Simulation summary

Within r²SCAN, MnRu5Ir6 (space group Cmmm) is found to have a states at the Fermi level of 0.88 per eV per atom.

Within r²SCAN, monoclinic Ba2SrTeO6 (space group C2/m) (at T = 300 K) is found to have a lattice thermal conductivity (a) of 1.0 W/(m K), a lattice thermal conductivity (b) of 0.99 W/(m K) and a lattice thermal conductivity (c) of 1.0 W/(m K).

Within r2SCAN with HSE06 band edges, the Mo5Si3/Si(111) contact, with Sc segregated at the interface (remark: this method failed its lab check) is found to have an electron barrier of 0.25 eV and a hole barrier of 0.86 eV.

monoclinic AcCuUS5 (space group C2/c) was studied in r2SCAN+rVV10, where its mean Bader charge (Cu) equals 0.60 e, its mean Bader charge (Ac) equals 2.13 e, its mean Bader charge (U) equals 2.17 e and its mean Bader charge (S) equals -0.98 e.

BaSe(100) [Fm-3m] on SnF4(001) [I4/mmm] was studied in r2SCAN+rVV10 with HSE06 band edges, where its valence offset (film less substrate) equals 5.42 eV and its conduction offset (film less substrate) equals 2.54 eV.

tetragonal Zn2VS4 (space group I-4) was studied in GGA-PBEsol, where its energy of formation equals -0.66 eV per atom.

Within Boltzmann equation in r2SCAN+D4, with Al's mass set to 69.7, rhombohedral AlSe (space group R3m) (temperature: 300, mass of: Al, mass: 69.7) is found to have a share of the lattice thermal conductivity that is tunnelling between modes at 300 K by the Boltzmann equation in r2SCAN, with one element's mass changed of 0.15 %, a share of the heat-carrying phonons' scattering that is by four-phonon collisions at 300 K by the Boltzmann equation in r2SCAN, with one element's mass changed of 10.0 %, a free path beyond which half of the heat is carried at 300 K by the Boltzmann equation in r2SCAN, with one element's mass changed of 109.6 nm, a lattice thermal conductivity along a at 300 K by the Boltzmann equation in r2SCAN, with one element's mass changed of 27.53 W/(m K), a lattice thermal conductivity along b at 300 K by the Boltzmann equation in r2SCAN, with one element's mass changed of 27.53 W/(m K) and a lattice thermal conductivity along c at 300 K by the Boltzmann equation in r2SCAN, with one element's mass changed of 1.55 W/(m K).

Within r2SCAN+SOC, W2MnB2 (space group P4/mbm) is found to have an orbital moments (spins along c, Mn) of 0.101 μB and an orbital moments (spins along a, Mn) of 0.102 μB.

Within r²SCAN, yavapaiite-type SrGe(PO4)2 (space group C2/m) is found to have a static permittivity of 10.7.

Within r²SCAN, PdNiBr6 (space group R-3) (remark: not the ground state) is found to have a net moment of 0.25 μB per atom.

rhombohedral Na4UPu3Se8 (space group R-3m) was studied in r2SCAN+rVV10, where its hole mass (in the ab plane) equals 4.2 m_e.

tetragonal Y2MgAl (space group P4/mmm) was studied in r²SCAN, where its resistivity times mean free path, ρλ (in the basal plane) equals 23.87 10⁻¹⁶ Ω m² and its resistivity times mean free path, ρλ (along c) equals 25.78 10⁻¹⁶ Ω m².

Within SOGGA, Pb2Ga2O5 (space group Immm) (on the lattice of Pb2Al2O5) is found to have a theoretical band gap of 1.77 eV.

Ni9S8 (space group C222) was studied in r²SCAN, where its states at the Fermi level per eV per atom of its element (Ni 3d) equals 0.71 and its states at the Fermi level per eV per atom of its element (S 3p) equals 0.41.

TbFeO3 (space group Pnma) was studied in r2SCAN+U, where its vibrational free energy (50 K) equals 61 meV/atom, its vibrational free energy (100 K) equals 59 meV/atom, its vibrational free energy (200 K) equals 50 meV/atom, its vibrational free energy (298 K) equals 33 meV/atom, its vibrational free energy (600 K) equals -57 meV/atom and its vibrational free energy (1000 K) equals -232 meV/atom.

Within r²SCAN, orthorhombic CsClO4 (space group Pnma) is found to have a static permittivity of 5.3.